Computed values

formula; symmetry; method; result
CsK2(O2)3; P6/mmm; DFT-r2SCAN; "Bader partial charge averaged over Cs sites 0.90 e; Bader partial charge averaged over K sites 0.88 e; Bader partial charge averaged over O sites -0.44 e"
ordered Sc2In0.5Al0.5N; P-6m2; DFT-r2SCAN; "Bader partial charge averaged over Sc sites 1.59 e; Bader partial charge averaged over In sites -1.14 e; Bader partial charge averaged over Al sites -1.21 e; Bader partial charge averaged over N sites -2.00 e"
TlNdSiS4; P2_1/m; r²SCAN+rVV10; "Bader partial charge averaged over Tl sites 0.70 e; Bader partial charge averaged over Nd sites 1.98 e; Bader partial charge averaged over Si sites 2.70 e; Bader partial charge averaged over S sites -1.35 e"
skutterudite CePt4Ge12; -; DFT-r2SCAN; "Bader partial charge averaged over Ce sites 1.62 e; Bader partial charge averaged over Pt sites -1.00 e; Bader partial charge averaged over Ge sites 0.20 e"
AgPdF6; P-1; DFT-r2SCAN; "Bader partial charge averaged over Ag sites 1.36 e; Bader partial charge averaged over Pd sites 1.90 e; Bader partial charge averaged over F sites -0.54 e"
Ti3Co2Pd2As4; Pm; DFT-r2SCAN; "Bader partial charge averaged over Ti sites 1.46 e; Bader partial charge averaged over Co sites -0.16 e; Bader partial charge averaged over Pd sites -0.48 e; Bader partial charge averaged over As sites -0.78 e"
NH4AgCl3; P-4m2; DFT-r2SCAN; "Bader partial charge averaged over Ag sites 0.84 e; Bader partial charge averaged over N sites -1.13 e; Bader partial charge averaged over H sites 0.50 e; Bader partial charge averaged over Cl sites -0.56 e"
Y3Pt2Zn4; C2/m; DFT-r2SCAN; "Bader partial charge averaged over Y sites 1.73 e; Bader partial charge averaged over Pt sites -1.82 e; Bader partial charge averaged over Zn sites -0.39 e"
C9H9N3O2S2; P-1; r²SCAN+rVV10; "Bader partial charge averaged over C sites 0.14 e; Bader partial charge averaged over H sites 0.12 e; Bader partial charge averaged over O sites -1.38 e; Bader partial charge averaged over N sites -1.05 e; Bader partial charge averaged over S sites 1.77 e"
CsCe2(PO4)3; R-3c; DFT-r2SCAN; "Bader partial charge averaged over Cs sites 0.92 e; Bader partial charge averaged over Ce sites 2.57 e; Bader partial charge averaged over P sites 3.89 e; Bader partial charge averaged over O sites -1.48 e"
Ti4Ta2Ga3C3; C2/c; DFT-r2SCAN; "Bader partial charge averaged over Ti sites 1.50 e; Bader partial charge averaged over Ta sites 1.39 e; Bader partial charge averaged over Ga sites -0.88 e; Bader partial charge averaged over C sites -2.05 e"
Rb3Sr(BO3)2; P-3m1; DFT-r2SCAN; "Bader partial charge averaged over Rb sites 0.86 e; Bader partial charge averaged over Sr sites 1.65 e; Bader partial charge averaged over B sites 2.40 e; Bader partial charge averaged over O sites -1.50 e"
Ba6Mn5O16; Cmce; r²SCAN+U; "Bader partial charge averaged over Ba sites 1.61 e; Bader partial charge averaged over Mn sites 1.93 e; Bader partial charge averaged over O sites -1.21 e"
LiMnP3O9; P2_12_12_1; r²SCAN+U; "Bader partial charge averaged over Li sites 0.92 e; Bader partial charge averaged over Mn sites 1.63 e; Bader partial charge averaged over P sites 3.88 e; Bader partial charge averaged over O sites -1.58 e"
LaAmO4; R-3m; DFT-r2SCAN; "Bader partial charge averaged over La sites 2.17 e; Bader partial charge averaged over Am sites 2.46 e; Bader partial charge averaged over O sites -1.16 e"
KAtCl4; I4/mcm; r²SCAN+rVV10; "Bader partial charge averaged over K sites 0.87 e; Bader partial charge averaged over At sites 1.38 e; Bader partial charge averaged over Cl sites -0.56 e"
CaCuBi; P6_3/mmc; r²SCAN+rVV10; "Bader partial charge averaged over Ca sites 1.42 e; Bader partial charge averaged over Cu sites -0.28 e; Bader partial charge averaged over Bi sites -1.13 e"
inverse perovskite Ba3SiO; -; r²SCAN+rVV10; "Bader partial charge averaged over Ba sites 1.21 e; Bader partial charge averaged over Si sites -2.16 e; Bader partial charge averaged over O sites -1.48 e"
Ca2ZnAsP; Cmc21; DFT-r2SCAN; "Bader partial charge averaged over Ca sites 1.43 e; Bader partial charge averaged over Zn sites 0.40 e; Bader partial charge averaged over As sites -1.64 e; Bader partial charge averaged over P sites -1.62 e"
Mn3PdPt4; Cmmm; DFT-r2SCAN; "Bader partial charge averaged over Mn sites 1.01 e; Bader partial charge averaged over Pd sites -0.16 e; Bader partial charge averaged over Pt sites -0.71 e"
K3Na2TlF6; C2/m; DFT-r2SCAN; "Bader partial charge averaged over K sites 0.87 e; Bader partial charge averaged over Na sites 0.90 e; Bader partial charge averaged over Tl sites 0.81 e; Bader partial charge averaged over F sites -0.87 e"
TlCaF5; C2/c; DFT-r2SCAN; "Bader partial charge averaged over Tl sites 1.98 e; Bader partial charge averaged over Ca sites 1.70 e; Bader partial charge averaged over F sites -0.74 e"
YNi4CuSn2; R-3m; DFT-r2SCAN; "Bader partial charge averaged over Y sites 1.69 e; Bader partial charge averaged over Ni sites -0.50 e; Bader partial charge averaged over Cu sites 0.01 e; Bader partial charge averaged over Sn sites 0.15 e"
Ca5Mg3; I4/mcm; DFT-r2SCAN; "Bader partial charge averaged over Ca sites 1.15 e; Bader partial charge averaged over Mg sites -1.92 e"
CsNaCuAs; P2_1/m; r²SCAN+rVV10; "Bader partial charge averaged over Cs sites 0.68 e; Bader partial charge averaged over Na sites 0.79 e; Bader partial charge averaged over Cu sites -0.10 e; Bader partial charge averaged over As sites -1.37 e"
Ca2InN; Cmcm; DFT-r2SCAN; "Bader partial charge averaged over Ca sites 1.37 e; Bader partial charge averaged over In sites -0.74 e; Bader partial charge averaged over N sites -2.00 e"
SrPd2Si2; I4/mmm; DFT-r2SCAN; "Bader partial charge averaged over Sr sites 1.39 e; Bader partial charge averaged over Pd sites -0.75 e; Bader partial charge averaged over Si sites 0.06 e"
Ca2(CN2)I2; C2/m; r²SCAN+rVV10; "Bader partial charge averaged over Ca sites 1.57 e; Bader partial charge averaged over C sites 1.73 e; Bader partial charge averaged over N sites -1.68 e; Bader partial charge averaged over I sites -0.76 e"
V4W5Mo2; C2/m; DFT-r2SCAN; "Bader partial charge averaged over V sites 0.72 e; Bader partial charge averaged over W sites -0.49 e; Bader partial charge averaged over Mo sites -0.22 e"
V(CN2)F; Cmcm; r²SCAN+rVV10; "Bader partial charge averaged over V sites 1.91 e; Bader partial charge averaged over C sites 1.88 e; Bader partial charge averaged over N sites -1.53 e; Bader partial charge averaged over F sites -0.74 e"
Tb(CH3ON)2(HCO2)3; C2; DFT-r2SCAN; "Bader partial charge averaged over N sites -1.33 e; Bader partial charge averaged over H sites 0.26 e; Bader partial charge averaged over Tb sites 2.34 e; Bader partial charge averaged over C sites 1.66 e; Bader partial charge averaged over O sites -1.29 e"
Ca3Ni8Cu; R-3m; DFT-r2SCAN; "Bader partial charge averaged over Ca sites 1.29 e; Bader partial charge averaged over Ni sites -0.42 e; Bader partial charge averaged over Cu sites -0.52 e"